r²SCAN+rVV10 predicts that MnOSe [Pnma] has an average phonon frequency of the Mn atoms of 260 cm-1, an average phonon frequency of the O atoms of 419 cm-1 and an average phonon frequency of the Se atoms of 161 cm-1. r2SCAN meta-GGA predicts that SrBON [P21/c] has an average phonon frequency of the Sr atoms of 142 cm-1, an average phonon frequency of the B atoms of 858 cm-1, an average phonon frequency of the O atoms of 446 cm-1 and an average phonon frequency of the N atoms of 622 cm-1. r2SCAN meta-GGA predicts that Ga3O3(AsO4) [R3m] has an average phonon frequency of the Ga atoms of 239 cm-1, an average phonon frequency of the As atoms of 345 cm-1 and an average phonon frequency of the O atoms of 484 cm-1. r²SCAN+U gives ZnInMoO₄ [Imma] an average phonon frequency of the Zn atoms of 174 cm-1, an average phonon frequency of the In atoms of 179 cm-1, an average phonon frequency of the Mo atoms of 223 cm-1 and an average phonon frequency of the O atoms of 442 cm-1. r2SCAN meta-GGA gives YbCo₂ [Fd3̄m] an average phonon frequency of the Yb atoms of 98 cm-1 and an average phonon frequency of the Co atoms of 163 cm-1. r2SCAN meta-GGA gives Zn₃MnS₄ [P3m1] an average phonon frequency of the Zn atoms of 148 cm-1, an average phonon frequency of the Mn atoms of 168 cm-1 and an average phonon frequency of the S atoms of 267 cm-1. r2SCAN meta-GGA predicts that La₂O₂(O₂) [C2/m] has an average phonon frequency of the La atoms of 144 cm-1 and an average phonon frequency of the O atoms of 360 cm-1. r2SCAN meta-GGA gives Ag2SiP2 [I-42d] an average phonon frequency of the Ag atoms of 78 cm-1, an average phonon frequency of the Si atoms of 346 cm-1 and an average phonon frequency of the P atoms of 298 cm-1. r2SCAN meta-GGA gives Y₂MoO₆ [I4₁/acd] an average phonon frequency of the Y atoms of 186 cm-1, an average phonon frequency of the Mo atoms of 273 cm-1 and an average phonon frequency of the O atoms of 436 cm-1. r2SCAN meta-GGA gives Ga₂GeO₅ [Cmcm] an average phonon frequency of the Ga atoms of 235 cm-1, an average phonon frequency of the Ge atoms of 285 cm-1 and an average phonon frequency of the O atoms of 488 cm-1. r2SCAN meta-GGA gives B₆C [R3̄m] a DOS-weighted average phonon frequency ω_av of 724 cm-1, a Debye temperature from the mean phonon frequency of 1388 K, a widest gap in the phonon density of states of 98 cm-1, a phonon zero-point energy E_ZP of 134.6 meV/atom and a c_v at 298 K of 0.974 kJ/(kg K). r2SCAN meta-GGA predicts that BaGd2ZnO5 [Pnma] has an average phonon frequency of the Ba atoms of 93 cm-1, an average phonon frequency of the Gd atoms of 145 cm-1, an average phonon frequency of the Zn atoms of 193 cm-1 and an average phonon frequency of the O atoms of 359 cm-1. r²SCAN+U predicts that MgFeF₄ [Cmmm] has an average phonon frequency of the Mg atoms of 335 cm-1, an average phonon frequency of the Fe atoms of 222 cm-1 and an average phonon frequency of the F atoms of 293 cm-1. r2SCAN meta-GGA gives AgCu2F6 [C2/m] a DOS-weighted average phonon frequency ω_av of 238 cm-1, a Debye temperature from the mean phonon frequency of 456 K, a widest gap in the phonon density of states of 0 cm-1, a phonon zero-point energy E_ZP of 44.2 meV/atom and a c_v at 298 K of 0.565 kJ/(kg K). r2SCAN meta-GGA predicts that kesterite CZTSe [I4̄] has an average phonon frequency of the Cu atoms of 117 cm-1, an average phonon frequency of the Zn atoms of 141 cm-1, an average phonon frequency of the Sn atoms of 137 cm-1 and an average phonon frequency of the Se atoms of 155 cm-1. r²SCAN+rVV10 predicts that C₈H₁₀BrNO [P1̄] has an average phonon frequency of the C atoms of 855 cm-1, an average phonon frequency of the H atoms of 1665 cm-1, an average phonon frequency of the O atoms of 478 cm-1, an average phonon frequency of the N atoms of 726 cm-1 and an average phonon frequency of the Br atoms of 76 cm-1. r2SCAN meta-GGA predicts that BeS [P63mc] has an average phonon frequency of the Be atoms of 511 cm-1 and an average phonon frequency of the S atoms of 300 cm-1. r2SCAN meta-GGA predicts that Ag₃CuF₈ [R3̄m] has an average phonon frequency of the Ag atoms of 129 cm-1, an average phonon frequency of the Cu atoms of 272 cm-1 and an average phonon frequency of the F atoms of 263 cm-1. r2SCAN meta-GGA gives strontium orthotitanate [P2₁/c] an average phonon frequency of the Sr atoms of 135 cm-1, an average phonon frequency of the Ti atoms of 392 cm-1 and an average phonon frequency of the O atoms of 380 cm-1. r²SCAN+U gives CrZrSbO₆ [P4₂nm] an average phonon frequency of the Cr atoms of 304 cm-1, an average phonon frequency of the Zr atoms of 218 cm-1, an average phonon frequency of the Sb atoms of 239 cm-1 and an average phonon frequency of the O atoms of 465 cm-1. r2SCAN meta-GGA predicts that Cd₂Si₂As₃P [C2] has an average phonon frequency of the Cd atoms of 100 cm-1, an average phonon frequency of the Si atoms of 336 cm-1, an average phonon frequency of the As atoms of 177 cm-1 and an average phonon frequency of the P atoms of 295 cm-1. r2SCAN meta-GGA predicts that Ta₂FeB₂ [P4/mbm] has an average phonon frequency of the Ta atoms of 166 cm-1, an average phonon frequency of the Fe atoms of 238 cm-1 and an average phonon frequency of the B atoms of 576 cm-1. r²SCAN+rVV10 predicts that KAuSe₂ [P4/mbm] has an average phonon frequency of the K atoms of 108 cm-1, an average phonon frequency of the Au atoms of 111 cm-1 and an average phonon frequency of the Se atoms of 145 cm-1. r2SCAN meta-GGA gives Ag₂HgSiSe₂S₂ [C2] an average phonon frequency of the Ag atoms of 68 cm-1, an average phonon frequency of the Hg atoms of 53 cm-1, an average phonon frequency of the Si atoms of 360 cm-1, an average phonon frequency of the Se atoms of 148 cm-1 and an average phonon frequency of the S atoms of 252 cm-1.